DFT results

Ba3ThSe7 [Imm2] was studied in r²SCAN+rVV10, where its vibrational free energy F_vib at T = 50 K equals 20 meV atom⁻¹, its vibrational free energy F_vib at T = 100 K equals 13 meV atom⁻¹, its vibrational free energy F_vib at T = 200 K equals -15 meV atom⁻¹, its vibrational free energy F_vib at T = 298 K equals -54 meV atom⁻¹, its vibrational free energy F_vib at T = 600 K equals -220 meV atom⁻¹ and its vibrational free energy F_vib at T = 1000 K equals -499 meV atom⁻¹.
SrScO(AsO4) [No. 15] was studied in HSE, where its electronic contribution to the dielectric constant equals 3.23, its optical refractive index equals 1.80, its linear birefringence equals 0.118, its sub-gap reflectivity R equals 0.081 and its electronic dipole polarizability equals 11.2 Å³ per formula unit.
amorphous 55.1HfO2·36.8SrO·8.1La2O3 was studied in r²SCAN+rVV10 (remark: a learned potential made the glass; this method failed its lab check; its conductivities tend to be low), where its Allen-Feldman thermal conductivity at 100 K equals 0.384 W/(m·K), its Allen-Feldman thermal conductivity at 150 K equals 0.502 W/(m·K), its Allen-Feldman thermal conductivity at 200 K equals 0.583 W/(m·K), its Allen-Feldman thermal conductivity at 250 K equals 0.639 W/(m·K), its Allen-Feldman thermal conductivity at 400 K equals 0.723 W/(m·K) and its Allen-Feldman thermal conductivity at 500 K equals 0.748 W/(m·K).
Within r²SCAN+U, Ac2CoPuO8 [P-1] is found to have an electron band mass of 2.20 m0.